Calculated properties

When AsI3 in R-3, rhombohedral is calculated with r²SCAN, the cell volume (hexagonal axes) is 1025 Å³ and the number of formula units Z is 6.

When Cu2CdSiTe4 in Pmm2, orthorhombic is calculated with r²SCAN+rVV10, the unit cell volume (8 atoms) is 221.9 Å³ and the volume per atom is 27.74 Å³.

We ran r²SCAN on spinel CdAl2S4 and found that its unit cell volume is 1090 Å³ and its number of atoms in the cell is 56.

When Cd2Hg3Se2TeS2 in Pm, monoclinic is calculated with SOGGA, the unit cell volume is 559.7 Å³ and the number of atoms in the cell is 20.

We ran LDA on NiAl2 in Fm-3m, cubic and found that its conventional cell volume (Z = 4) is 173.5 Å³ and its volume per atom is 14.46 Å³.

When ZrZnIn2 in P4/mmm, tetragonal is calculated with PBEsol, the conventional cell volume is 77.96 Å³ and the number of formula units Z is 1.

We ran Stillinger-Weber (force field) on Hg3SeTe2 in I-4m2, tetragonal and found that its volume of the unit cell (12 atoms) is 381.3 Å³.

We ran PBEsol on VMo4Si10 in I4/mmm, tetragonal and found that its cell volume V (Z = 2) is 394.3 Å³ and its volume per atom is 13.14 Å³.

We ran r²SCAN on Co2OsSi in F-43m, cubic and found that its unit cell volume is 188.8 Å³, its number of formula units Z is 4 and its volume per atom is 11.80 Å³.

When ZrW2N3 in Cm, monoclinic is calculated with r²SCAN, the volume of the unit cell (Z = 2) is 129.5 Å³ and the volume per atom is 10.79 Å³.

We ran r²SCAN on YRh2B in Pnma and found that its unit cell volume (Z = 4) is 231.7 Å³ and its volume per atom is 14.48 Å³.

We ran r²SCAN+rVV10 on Ag2SnTeS2 in Cmc21, orthorhombic and found that its conventional cell volume is 641.8 Å³, its number of atoms in the cell is 24 and its volume per atom is 26.74 Å³.

We ran r²SCAN+U on Ni2P5O15 in P2/c, monoclinic and found that its unit cell volume (Z = 2) is 528.9 Å³.

We ran r²SCAN+rVV10 on Cu2SeO6 in C2/m, monoclinic and found that its cell volume (36 atoms) is 440.6 Å³.

We ran PBEsol on Re3MoO12 in P4/mmm and found that its cell volume is 211.4 Å³ and its number of atoms in the cell is 16.

When CuCdGaS3 in Cm, monoclinic is calculated with PBEsol, the cell volume (12 atoms) is 243.4 Å³.

We ran r²SCAN on Ag3VO4 in P-1, triclinic and found that its cell volume V is 231.3 Å³, its number of formula units Z is 2 and its volume per atom is 14.45 Å³.

When HgAu2GeSeS3 in Cm, monoclinic is calculated with r²SCAN, the volume of the conventional unit cell is 390.2 Å³ and the number of formula units Z is 2.

When AsSb3SeTe5 in Cm, monoclinic is calculated with LDA, the volume of the conventional unit cell is 586.6 Å³ and the number of atoms in the cell is 20.

We ran r²SCAN on Na3GaV2O4 in C2/m, monoclinic and found that its unit cell volume is 745.8 Å³, its number of formula units Z is 6 and its volume per atom is 12.43 Å³.

We ran r²SCAN+rVV10 on orthorhombic YNiO3 perovskite and found that its unit-cell volume is 208.4 Å³ and its number of atoms in the cell is 20.

We ran LDA on GeTe2 in P-3m1, trigonal and found that its cell volume V is 79.83 Å³, its number of formula units Z is 1 and its volume per atom is 26.61 Å³.

We ran PBE on ErCoGa5 in P4/mmm, tetragonal and found that its unit cell volume is 121.1 Å³, its number of formula units Z is 1 and its volume per atom is 17.29 Å³.

When Li2TiI6 in R-3, rhombohedral is calculated with HSE06+D3, the cell volume (hexagonal axes) is 893.9 Å³, the number of atoms in the cell is 27 and the volume per atom is 33.11 Å³.

We ran PBEsol on A15 Mo3Sn in Pm-3n, cubic and found that its conventional cell volume is 130.0 Å³, its number of formula units Z is 2 and its volume per atom is 16.24 Å³.

When CaTaTe3 in P63/mmc, hexagonal is calculated with PET-OMat-S (machine-learned potential), the unit cell volume is 300.6 Å³, the number of atoms in the cell is 10 and the volume per atom is 30.06 Å³.

We ran PBE on TiCo2NiSi2 in Pmn21, orthorhombic and found that its cell volume V (Z = 2) is 145.9 Å³.

We ran r²SCAN on Ti5Pd2C4 in R-3m, rhombohedral and found that its conventional cell volume (hexagonal axes) is 388.7 Å³ and its number of atoms in the cell is 33.

When Hf2SiO6 in C2/c, monoclinic is calculated with r²SCAN, the unit cell volume is 374.0 Å³ and the number of atoms in the cell is 36.

We ran LDA on CdHg3Te4 in P-43m, cubic and found that its volume of the unit cell is 267.7 Å³, its number of atoms in the cell is 8 and its volume per atom is 33.46 Å³.

We ran MACE-MPA-0 (machine-learned potential) on Y3CuO in P4/mbm, tetragonal and found that its volume of the conventional unit cell (Z = 2) is 203.3 Å³ and its volume per atom is 20.33 Å³.

We ran PBEsol on In2GaBSb4 in I-42m, tetragonal and found that its unit cell volume is 452.1 Å³ and its number of atoms in the cell is 16.